Simulation summary

LaTeO (I4/mmm) by PET-OMAD-S+D3(BJ) (machine-learned potential) → cell volume (12 atoms) 286.2 Å³
IrRhMgY (F-43m) by DFT-r2SCAN → cell volume (16 atoms) 279.4 Å³
Al2ScYO6 (R3) by DFT (LDA) → cell volume (hexagonal axes) 307.8 Å³, number of formula units Z 3
AgCu2S2O10 (C2/m) by DFT-r2SCAN → cell volume (30 atoms) 359.9 Å³, volume per atom 12.00 Å³
AlInO3 (R3c) by SevenNet-l3i5 (machine-learned potential) → cell volume (hexagonal axes) 316.8 Å³, number of atoms in the cell 30, volume per atom 10.56 Å³
AlCuHf2 (P3m1) by DFT-PBE → cell volume (4 atoms) 74.87 Å³, volume per atom 18.72 Å³
GaZnHf4C2 (P-6m2) by rVV10 → cell volume (Z = 1) 133.5 Å³
SbTeBr (P2_1/m) by DFT (LDA) → cell volume (Z = 2) 194.0 Å³
Ni5CuAl6 (Cmmm) by DFT-PBEsol → cell volume 285.7 Å³, number of atoms in the cell 24
AlOF (Pmmn) by r2SCAN+rVV10 → cell volume (Z = 2) 58.38 Å³
IrTiSi2 (Pmc2_1) by MACE-MPA-0 (machine-learned potential) → cell volume (Z = 2) 111.7 Å³
Ti2FeNi (P4/mmm) by DFT-r2SCAN → cell volume (4 atoms) 53.28 Å³
NbCoSr4O8 (Cmmm) by r2SCAN+rVV10 → cell volume (Z = 2) 371.3 Å³
Pa3NaO8 (I4/mmm) by r2SCAN+rVV10 → cell volume (Z = 2) 304.3 Å³, volume per atom 12.68 Å³
L12-ordered Pt3Cr by AM05 → cell volume (4 atoms) 57.07 Å³
Heusler GaRu2Mn by DFT-r2SCAN (remark: not the ground state) → cell volume (Z = 4) 211.8 Å³
Ti2AlC MAX phase (P63/mmc) by DFT-r2SCAN → cell volume 111.0 Å³, number of formula units Z 2
HfTaC2 (Pmmn) by DFT-r2SCAN → cell volume (8 atoms) 93.84 Å³
Au4CoSn2S7 (C2) by MACE-MPA-0 (machine-learned potential) (remark: not the ground state) → cell volume (Z = 2) 709.9 Å³
Hf2WC3 (I4/mmm) by PET-OMat-S (machine-learned potential) → cell volume (Z = 2) 140.9 Å³
VNa3F7 (P4/mbm) by PBE+U → cell volume 308.4 Å³, number of formula units Z 2, volume per atom 14.02 Å³
InRh2Fe (P4/mmm) by DFT-PBEsol → cell volume 58.46 Å³, number of formula units Z 1
Al8LaCa3 (R3m) by DFT-r2SCAN → cell volume (hexagonal axes) 774.7 Å³, number of atoms in the cell 36
Sn4Li9 (P6_3/mmc) by DFT-PBE → cell volume 499.7 Å³, number of formula units Z 2